First-principles data

Formula & Symmetry & Method & ρ × λ (worst axis) [×10⁻¹⁶ Ω m²] & Current spin polarization [%] \\
\hline
Ag3MoBr2Cl6 & C2/m & r2SCAN+U+rVV10 & 391 & 45 \\